Computed values

formula & symmetry & method & remark & barrier to splitting adsorbed H2O in r2SCAN [eV] & transition-state energy for splitting H2O in r2SCAN [eV] \\
\hline
FeMo$_3$Ta$_4$(0 0 1) & Pmmm, no. 47 & r2SCAN meta-GGA & on the TaFe side of (001), O nearest to Ta, H to Fe & 0.37 & -0.425 \\